Q: What does DFT (r2SCAN) give for cubic Sc4Pd7Ge6 (Im-3m, #229)?
A: The unscreened free-carrier plasma energy ħω_p is 2.65 eV, the lowest plasmon energy ħω_pl is 15.97 eV, the localized surface plasmon resonance quality factor −ε_1/ε_2 at 633 nm is 0.31, the solar energy absorption of an opaque layer is 42 %, the daylight transmission at 10 nm thickness is 32 % and the mean imaginary part of the interband dielectric function from 800 to 2500 nm is 42.